Calculated properties

Formula; Symmetry; Functional; Result
Al3N2As; Cmc21; TM; "volume of the unit cell 319.9 Å³; number of formula units Z 4"
Hf2Al4C5; R-3m, no. 166; r2SCAN+D4; "volume of the unit cell (hexagonal axes) 387.1 Å³; number of atoms in the cell 33"
Rb2CaThS4; P2/m, no. 10; GGA-PBEsol; "volume of the unit cell (Z = 1) 225.7 Å³; volume per atom 28.21 Å³"
Sc (scandium); P6/mmm, no. 191; GGA-PBEsol; volume of the unit cell (3 atoms) 70.39 Å³
MgHfN2; R-3m; PET-OMAD-S (machine-learned potential); "volume of the unit cell (hexagonal axes) 132.9 Å³; number of formula units Z 3"
Zn2NpO2(PO4)2; C2/m; r²SCAN; "volume of the unit cell 380.4 Å³; number of atoms in the cell 30"
MgHgI4; P-4m2, no. 115; vdW-DF2; "volume of the unit cell 261.5 Å³; number of atoms in the cell 6; volume per atom 43.58 Å³"
GaNbTe3; P4/nmm, no. 129; r2SCAN+rVV10; "volume of the unit cell 290.8 Å³; number of formula units Z 2"
Mg4TeSe3; P-43m, no. 215; GGA-PBEsol; "volume of the unit cell 222.7 Å³; number of formula units Z 1"
Hf3ZrC3As; Pmmm, no. 47; r²SCAN; "volume of the unit cell 115.1 Å³; number of atoms in the cell 8"
Ti2CTe2; Fmmm; rev-vdW-DF2; "volume of the unit cell 447.2 Å³; number of formula units Z 4"
RbAlF4 (rubidium tetrafluoroaluminate); P4/mbm, no. 127; PET-MAD-S 1.6 (machine-learned potential); "volume of the unit cell 164.6 Å³; number of atoms in the cell 12"
CsGeI2Br; P4/mmm, no. 123; PET-MAD-S 1.6 (machine-learned potential); "volume of the unit cell (Z = 1) 195.9 Å³; volume per atom 39.18 Å³"
ScInTe3; R3m, no. 160; optB88-vdW; "volume of the unit cell (hexagonal axes) 503.1 Å³; number of formula units Z 3; volume per atom 33.54 Å³"
BeCdSe2; P-4m2; MACE-MPA-0 (machine-learned potential); "volume of the unit cell 92.46 Å³; number of atoms in the cell 4; volume per atom 23.11 Å³"
Pd3AgCu2; P4/mmm; HSE; "volume of the unit cell 86.76 Å³; number of formula units Z 1; volume per atom 14.46 Å³"
Cd2Zn5S5Te2; R3m; vdW-DF2; "volume of the unit cell (hexagonal axes) 1110 Å³; number of formula units Z 3"
YIrP2; I-4m2, no. 119; GGA-PBEsol; "volume of the unit cell 141.8 Å³; number of atoms in the cell 8"
Mg2CdS3; Cc, no. 9; PET-OMat-S (machine-learned potential); volume of the unit cell (Z = 4) 577.5 Å³
Pd2CuZn2Al; P212121, no. 19; r²SCAN; "volume of the unit cell 328.6 Å³; number of formula units Z 4; volume per atom 13.69 Å³"
alpha-trisodium phosphate; P-421c, no. 114; r²SCAN; "volume of the unit cell 781.4 Å³; number of atoms in the cell 64"
RuNi3Co3Al; R3m; GGA-PBEsol; "volume of the unit cell (hexagonal axes) 268.7 Å³; number of formula units Z 3; volume per atom 11.20 Å³"
La2YThN4; P2/m, no. 10; r²SCAN; volume of the unit cell (Z = 1) 138.0 Å³
PbSi4C3Ge2; P3m1, no. 156; MACE-MPA-0 (machine-learned potential); "volume of the unit cell 155.8 Å³; number of atoms in the cell 10; volume per atom 15.58 Å³"
Ti4InC2O; P-6m2, no. 187; OFR2; volume of the unit cell (8 atoms) 98.33 Å³
GeSi7C8; P3m1, no. 156; GGA-PBE; "volume of the unit cell 171.3 Å³; number of formula units Z 1"
Sc3AlN4; C2/m, no. 12; GGA-PBEsol; volume of the unit cell (16 atoms) 167.8 Å³
Zr2Nb2WC5; R-3m, no. 166; GGA-PBEsol; "volume of the unit cell (hexagonal axes) 346.2 Å³; number of atoms in the cell 30; volume per atom 11.54 Å³"
Mg2ZnO3; Cc, no. 9; r²SCAN; "volume of the unit cell 283.7 Å³; number of formula units Z 4"
BaLaAgSe3; Cmcm, no. 63; r²SCAN; volume of the unit cell (Z = 4) 701.8 Å³
K2Zn3O4; C2/c, no. 15; r²SCAN; "volume of the unit cell 522.0 Å³; number of formula units Z 4"
LaAuZn2Ga; I4mm, no. 107; r²SCAN; volume of the unit cell (Z = 2) 201.8 Å³